DFT results

compound, space group, method, remark, p type limit above valence band [eV], n type limit below conduction band [eV]
BaMg₂Sb₂, "P3̄m1, no. 164", r2SCAN+rVV10 with HSE06 band edges, -, -0.13, -0.54
Cu₂MgSiTeSe₃, "Cm, no. 8", r2SCAN with HSE06 band edges, -, -0.14, 1.19
RuAsP, "Pmn2₁, no. 31", r2SCAN with HSE06 band edges, -, -0.41, -0.61
Ca₂TiO₄, "Pnma, no. 62", r2SCAN with HSE06 band edges, only lower bounds, 1.06, -0.03
Pd(IO₃)₂, "Pbca, no. 61", r2SCAN+rVV10 with HSE06 band edges, -, 0.63, 0.74
CaBi₂HfO₆, "R3, no. 146", r2SCAN with HSE06 band edges, -, 1.51, 1.90